Calculated properties

According to MACE-MPA-0 (machine-learned potential), rhombohedral Cd3ZnSTe3 [R3m, rhombohedral] has a lowest optical phonon at the zone centre (negative if imaginary) of 24.78 cm⁻¹.

At the MACE-MPA-0 (machine-learned potential) level, orthorhombic NiAg5 [Cmmm, orthorhombic] (+0.75% biaxial strain in the (001) plane) shows a lowest optical phonon at the zone centre (negative if imaginary) of 82.98 cm⁻¹.

According to PET-OMat-S (machine-learned potential), tetragonal Hf2Ge [I4/mcm, tetragonal] has a lowest optical phonon at the zone centre (negative if imaginary) of 91.40 cm⁻¹.

At the PBEsol level, trigonal SrRuIrSe6 [P312, trigonal] shows a lowest optical phonon at the zone centre (negative if imaginary) of -58.21 cm⁻¹.

According to PET-OMat-S (machine-learned potential), Pt5Sn [C2/m] (remark: doubtful: it relaxed to a cell whose proportions differ from the given one's by over 8%) has a lowest optical phonon at the zone centre (negative if imaginary) of 54.41 cm⁻¹.

According to PBEsol, rhombohedral Ba3NiO4 [R-3c, rhombohedral] (-1.2% uniaxial strain along [11-20]) has a lowest optical phonon at the zone centre (negative if imaginary) of 57.68 cm⁻¹.

At the HSE06 level, hexagonal Ca4N2ClI [P-6m2, hexagonal] shows a lowest optical phonon at the zone centre (negative if imaginary) of 59.82 cm⁻¹.

At the PBEsol level, tetragonal YNbSi [P4/nmm, tetragonal] shows a lowest optical phonon at the zone centre (negative if imaginary) of 126.5 cm⁻¹.

According to PET-OMat-S (machine-learned potential), hexagonal TiNi5 [P6_3/mmc, hexagonal] has a lowest optical phonon at the zone centre (negative if imaginary) of -56.81 cm⁻¹.

When unstrained LuAlO3 (Pnma) is measured, the refractive index is 1.94 (single crystal, at 365 nm, Ce-activated). At the r2SCAN level, rhombohedral LuAP [R-3c, rhombohedral] (on the lattice of LaAlO3) shows a lowest optical phonon at the zone centre (negative if imaginary) of -133.6 cm⁻¹, a mean electronic relative permittivity of 3.929, a long-wavelength refractive index (mean over directions) of 1.982 and a birefringence (extraordinary less ordinary index) of -0.036.

According to PBEsol, rhombohedral palladium monotelluride [R3m, rhombohedral] has a lowest optical phonon at the zone centre (negative if imaginary) of 78.41 cm⁻¹.

According to LC-ωPBE+SOC, orthorhombic Cs4Mg2SnSi [Amm2, orthorhombic] has a lowest optical phonon at the zone centre (negative if imaginary) of 34.82 cm⁻¹.

At the PBEsol level, Ca4SeTe3 [Cmmm] (+1.5% uniaxial strain along [010]) shows a lowest optical phonon at the zone centre (negative if imaginary) of 59.09 cm⁻¹, a mean electronic relative permittivity of 6.628 and a long-wavelength refractive index (mean over directions) of 2.575.

At the HSE06 level, Pd2Cu2Sn [I4mm] (on the lattice of Au2Cu2Sn) shows a lowest optical phonon at the zone centre (negative if imaginary) of 59.76 cm⁻¹.

At the PBEsol+D3(BJ) level, rhombohedral cesium hexafluoroiodate(V) [R-3m, rhombohedral] shows a lowest optical phonon at the zone centre (negative if imaginary) of 34.13 cm⁻¹.

According to PBEsol, hexagonal tungsten carbide [P-6m2, hexagonal] (+0.8% uniaxial strain along [0001]) has a lowest optical phonon at the zone centre (negative if imaginary) of 575.0 cm⁻¹.

At the PBEsol level, tetragonal Ag2ZnGeS4 [I-42m, tetragonal] shows a lowest optical phonon at the zone centre (negative if imaginary) of 48.77 cm⁻¹.

At the r2SCAN level, cubic Mn2FeSn [F-43m, cubic] (remark: doubtful: the result may have an error that comes from the set-up or the analysis) shows a lowest optical phonon at the zone centre (negative if imaginary) of -113.1 cm⁻¹.

According to PET-OMat-S (machine-learned potential), monoclinic PbCd2Te3 [Cc, monoclinic] (remark: doubtful: it relaxed to a cell whose proportions differ from the given one's by over 8%) has a lowest optical phonon at the zone centre (negative if imaginary) of 23.07 cm⁻¹.

At the r2SCAN+D3(BJ) level, PdNO2Br6 [Cmmm] (at 1.5 GPa) shows a lowest optical phonon at the zone centre (negative if imaginary) of -53.53 cm⁻¹.

According to r2SCAN, YNiInSi2 [I-4m2] has a lowest optical phonon at the zone centre (negative if imaginary) of 85.00 cm⁻¹.

At the SevenNet-0+D3(BJ) (machine-learned potential) level, chalcopyrite ZnSiSb2 (-0.5% biaxial strain in the (100) plane) shows a lowest optical phonon at the zone centre (negative if imaginary) of 35.48 cm⁻¹.

At the HSE06 level, cubic silver thiophosphate [P-43m, cubic] (+1.5% biaxial strain in the (111) plane, other dimensions held) shows a lowest optical phonon at the zone centre (negative if imaginary) of 16.83 cm⁻¹.

According to PBEsol, cubic YCo4Ga [F-43m, cubic] (-2% uniaxial strain along [001]) has a lowest optical phonon at the zone centre (negative if imaginary) of 107.1 cm⁻¹.